DFT results

When ordered BeS₀.₅Se₀.₅ (space group I4̄2d, tetragonal) is calculated with PET-OMAD-S (machine-learned potential), the lowest optical phonon at the zone centre (negative if imaginary) is 153.7 cm⁻¹, the mean linear thermal expansion coefficient at 300 K is 6.339 10⁻⁶/K, the mean Grüneisen parameter at 300 K is 0.781, the heat capacity at constant pressure at 300 K is 38.16 J/(mol K) and the entropy at 298.15 K is 37.50 J/(mol K).